DFT results

Crystal  Space group  Functional  Result  experiment
C11H7NO2  P-1  r2SCAN+rVV10 shifted to the HSE06 gap  refractive index at long wavelengths 1.84; electronic permittivity 3.40; refractive index at 589 nm 1.93; birefringence at long wavelengths 0.369; birefringence at 589 nm 0.442; Abbe number 9.8  -
W2AgCaO8  No. 2  r2SCAN shifted to the HSE06 gap  refractive index at long wavelengths 2.45; electronic permittivity 6.00; birefringence at long wavelengths 0.880; birefringence at 589 nm 0.361; onset of direct absorption at 1 per μm 1.90 eV; calculated onset above band gap 0.27 eV  -
RuCo3La4O12  No. 2  r2SCAN+U shifted to the HSE06 gap  refractive index at long wavelengths 2.48; electronic permittivity 6.15; refractive index at 589 nm 2.65; birefringence at long wavelengths 0.046; birefringence at 589 nm 0.429; onset of direct absorption at 1 per μm 1.81 eV  -
AgYF4  No. 109  r2SCAN shifted to the HSE06 gap  refractive index at long wavelengths 1.51; electronic permittivity 2.28; refractive index at 589 nm 1.52; birefringence at long wavelengths 0.021; birefringence at 589 nm 0.021; Abbe number 64  -
C6H7BrN2O3Pb  P21/c  r2SCAN+rVV10 shifted to the HSE06 gap  refractive index at long wavelengths 1.84; electronic permittivity 3.39; refractive index at 589 nm 1.89; birefringence at long wavelengths 0.141; birefringence at 589 nm 0.157; Abbe number 20  -
Al2Si2O5(OH)4  P1  r2SCAN+rVV10 shifted to the HSE06 gap  refractive index at long wavelengths 1.55; electronic permittivity 2.40; refractive index at 589 nm 1.56; birefringence at long wavelengths 0.036; birefringence at 589 nm 0.036; Abbe number 91  refractive index = 1.563 (kaolinite, at 589 nm), size of the birefringence = 0.006 (kaolin, at 589 nm)
Bi3RbO4I2  No. 38  r2SCAN shifted to the HSE06 gap + spin-orbit coupling  refractive index at long wavelengths 2.38; electronic permittivity 5.68; refractive index at 589 nm 2.65; birefringence at long wavelengths 0.217; birefringence at 589 nm 0.379; onset of direct absorption at 1 per μm 2.26 eV  -
SnTl6Br8  No. 148  r2SCAN+rVV10 shifted to the HSE06 gap  refractive index at long wavelengths 2.26; electronic permittivity 5.09; refractive index at 589 nm 2.40; birefringence at long wavelengths 0.005; birefringence at 589 nm 0.013; Abbe number 11  -
Li2Pb9P12O40  No. 2  r2SCAN shifted to the HSE06 gap + spin-orbit coupling  refractive index at long wavelengths 1.84; electronic permittivity 3.40; refractive index at 589 nm 1.88; birefringence at long wavelengths 0.018; birefringence at 589 nm 0.019; Abbe number 35  -
CoBeI4  No. 82  r2SCAN+U+rVV10 shifted to the HSE06 gap  refractive index at long wavelengths 2.06; electronic permittivity 4.24; refractive index at 589 nm 2.14; birefringence at long wavelengths 0.002; birefringence at 589 nm 0.007; Abbe number 15  -
Ta3SCl7  No. 8  r2SCAN+rVV10 shifted to the HSE06 gap  refractive index at long wavelengths 2.48; electronic permittivity 6.13; refractive index at 589 nm 1.85; birefringence at long wavelengths 0.437; birefringence at 589 nm 0.551; onset of direct absorption at 1 per μm 1.74 eV  -
BaSrTi2O6 (BST 50/50)  No. 107  r2SCAN shifted to the HSE06 gap  refractive index at long wavelengths 2.22; electronic permittivity 4.95; refractive index at 589 nm 2.31; birefringence at long wavelengths 0.035; birefringence at 589 nm 0.051; Abbe number 20  Ba0.5Sr0.5TiO3 (alloy, Pm-3m): refractive index = 1.97 (film, at 800 nm), electronic permittivity = 5.37 (298 K, square of refractive index, film deposited at 0% OMR, refractive index squared)